Simulation summary

[r²SCAN+D3(BJ)-ATM] Na2H11PO8 (Pmn2_1), ε_[100] = +3%, uniaxial: strain energy = 1.080 meV/atom, tension-positive uniaxial stress = 1.237 GPa
[DFT-HSE06] Nb4W3(010) surface (Cm), 8.0 Å slab: vacuum work function = 3.81 eV
[r²SCAN+U] MnSbF4 (I41/amd): total magnetic moment per atom = 0.00 μB/atom
[DFT-r2SCAN] MgZrN2 (R-3m): electron Fröhlich parameter α_e = 0.949, electron polaron binding energy = 76 meV, polaron mass for electrons = 0.47 m_0, average LO phonon energy = 79 meV
[DFT-r2SCAN] EuFe2Al8 (Pbam): number of electrons in occupied 3p states per Al atom = 2.1, Al 3p-band center vs. E_F (occupied states) = -3.61 eV
[DFT-r2SCAN] YScAu6 (C2/m): imaginary part of the dielectric constant due to interband transitions at 3 eV = 8.8, imaginary part of the dielectric constant due to interband transitions at 5 eV = 8.3
[DFT-r2SCAN] Ca2Al2O5 (Ima2): electron Fröhlich parameter α_e = 2.16, electron polaron binding energy = 167 meV, polaron mass for electrons = 0.75 m_0, hole Fröhlich parameter α_h = 4.16, E_b (hole polaron) = 335 meV, average LO phonon energy = 75 meV
[r²SCAN+rVV10 shifted to the HSE06 gap] C11H14ClN3O3S (P-1): calculated blueshift of the absorption onset from the bandgap = 0.05 eV, photon energy at which the direct absorption coefficient reaches 10 μm⁻¹ = 2.76 eV, coefficient of direct absorption for 589 nm light = 0.00 per μm, photovoltaic efficiency limit of a 0.5 μm film from direct optical transitions = 7.5 %
[DFT-r2SCAN] weberite-type Gd3NbO7(110) surface (Cmcm), terminated by a half layer of O, with 2 O and Gd beneath, from the bulk band edges: E_vac − E_VBM = 6.11 eV
[HSE06 + SOC] MgCd4Se5 (I-4), electrons: Seebeck coefficient S at T = 300 K and doping concentration 1e+18 cm⁻³ = -244 uV/K, Seebeck coefficient S at T = 300 K and doping concentration 1e+19 cm⁻³ = -88 uV/K, Seebeck coefficient S at T = 300 K and doping concentration 1e+20 cm⁻³ = -23 uV/K
[DFT-r2SCAN] Nb2VRu5 (Pbam): elastic modulus c44 = 122 GPa, elastic modulus c55 = 136 GPa, elastic modulus c66 = 91.1 GPa
[DFT-r2SCAN] LiIn2PS2 (I-4m2): mean atomic volume = 23.7 Å³/atom
[DFT-r2SCAN] Ti4Fe2Ga5 (P2/m): elastic shear modulus = 68.8 GPa, Young's modulus = 172 GPa, Poisson's ratio σ = 0.25, ρ = 6.52 g cm⁻³, B = 116 GPa, universal anisotropy index (5G_V/G_R + K_V/K_R − 6) = 0.36
[DFT-r2SCAN] ZrNbAlC (P6_3mc): real part of the dielectric constant at a wavelength of 633 nm = 5.8, Im(ε) at 633 nm = 17
[DFT-r2SCAN] CsSn2(AsO4)3 (R-3c) (remark: has imaginary modes; without LO-TO splitting): maximum zone-center phonon frequency (no LO-TO splitting) = 1003 cm-1
[DFT-r2SCAN] Zr2Ni2Cu (Immm): L* (CIELAB colour) = 79, redness (a*) = 0.00, CIELAB yellow-blue coordinate b* = 0.00, C* = 0.00